{"formula": "BN: monolayer hexagonal BN with 3 C added and 1 N removed, structure 1a25be", "xc": "r2SCAN", "E − E_initial [eV]": -0.24}
{"formula": "Si: the Si(001) surface with 2 P and 4 H added, structure 885ca4", "xc": "PBEsol", "E − E_initial [eV]": -0.54}
{"formula": "Ru: the Ru(0001) surface with 1 C, 2 N and 2 H added, structure 06a452", "xc": "PBEsol", "E − E_initial [eV]": -0.28}
{"formula": "Al2O3: the α-Al2O3(0001) surface with 1 Cl, 1 F and 2 H added, and 1 O removed, structure a791c0", "xc": "PBEsol", "E − E_initial [eV]": 0.16}